Task: estimate the r²SCAN+rVV10 result for GeKS₄Tb (P2₁, #4) (at 600 K).
Answer: lattice thermal conductivity 0.65 W/m-K, lattice thermal conductivity κl in the absence of isotopic disorder 0.65 W/m-K, phonon thermal conductivity for a grain size of 100 nm 0.58 W/m-K, thermal diffusivity of the lattice 0.40 mm²/s, ρc_v 1.63 MJ/(m³ K) and heat-capacity-weighted anharmonic linewidth (% of frequency) 6.9

Task: estimate the r2SCAN result for CuTa2O6 (P-1) (at 600 K).
Answer: lattice thermal conductivity 4.8 W/m-K, lattice thermal conductivity κl in the absence of isotopic disorder 4.8 W/m-K, phonon thermal conductivity for a grain size of 100 nm 3.7 W/m-K, thermal diffusivity of the lattice 1.6 mm²/s, ρc_v 3.06 MJ/(m³ K) and heat-capacity-weighted anharmonic linewidth (% of frequency) 3.7

Q: What does r²SCAN+U give for AgF₆Mn (P1̄, #2) (at 300 K)?
A: The lattice thermal conductivity along the a axis is 3.3 W/m-K, the lattice thermal conductivity κl in the b direction is 2.5 W/m-K and the lattice thermal conductivity along the c axis is 3.6 W/m-K.

Task: estimate the r2SCAN result for Ca₆CoN₅ (P6₃/mcm, #193) (at 600 K).
Answer: lattice thermal conductivity along the a axis 2.5 W/m-K, lattice thermal conductivity κl in the b direction 2.5 W/m-K and lattice thermal conductivity along the c axis 2.7 W/m-K

Task: estimate the r2SCAN result for AlCu₂GaO₄ (P3̄m1, #164) (at 600 K).
Answer: lattice thermal conductivity along the a axis 14 W/m-K, lattice thermal conductivity κl in the b direction 14 W/m-K and lattice thermal conductivity along the c axis 21 W/m-K

Q: What does r2SCAN give for FO₂Ru (Pnna, #52) (at 300 K)?
A: The lattice thermal conductivity along the a axis is 14 W/m-K, the lattice thermal conductivity κl in the b direction is 7.0 W/m-K and the lattice thermal conductivity along the c axis is 7.9 W/m-K.

Task: estimate the r²SCAN+rVV10 result for MgGaAlTe4 (I-4) (at 300 K).
Answer: lattice thermal conductivity along the a axis 3.8 W/m-K, lattice thermal conductivity κl in the b direction 3.8 W/m-K and lattice thermal conductivity along the c axis 5.3 W/m-K

Q: What does r2SCAN give for BaBiO(BO3) (Pnma) (at 600 K)?
A: The lattice thermal conductivity along the a axis is 0.80 W/m-K, the lattice thermal conductivity κl in the b direction is 2.3 W/m-K and the lattice thermal conductivity along the c axis is 0.94 W/m-K.

Q: What does r²SCAN+rVV10 give for Sr3SiO (Pnma) (at 600 K)?
A: The lattice thermal conductivity along the a axis is 1.4 W/m-K, the lattice thermal conductivity κl in the b direction is 1.4 W/m-K and the lattice thermal conductivity along the c axis is 1.5 W/m-K.

Q: What does r2SCAN give for CuAu-ordered GaInP₂ (P4̄m2, #115) (at 600 K)?
A: The lattice thermal conductivity is 23 W/m-K, the lattice thermal conductivity κl in the absence of isotopic disorder is 23 W/m-K, the phonon thermal conductivity for a grain size of 100 nm is 9.3 W/m-K, the thermal diffusivity of the lattice is 13 mm²/s, the ρc_v is 1.76 MJ/(m³ K) and the heat-capacity-weighted anharmonic linewidth (% of frequency) is 0.82.

Task: estimate the r2SCAN result for Cd₂IP₃ (C2/c, #15) (at 300 K).
Answer: lattice thermal conductivity along the a axis 2.3 W/m-K, lattice thermal conductivity κl in the b direction 2.2 W/m-K and lattice thermal conductivity along the c axis 2.8 W/m-K

Q: What does r²SCAN+rVV10 give for Cs2Pt3S4 (Fmmm) (at 300 K)?
A: The lattice thermal conductivity along the a axis is 5.1 W/m-K, the lattice thermal conductivity κl in the b direction is 4.6 W/m-K and the lattice thermal conductivity along the c axis is 0.62 W/m-K.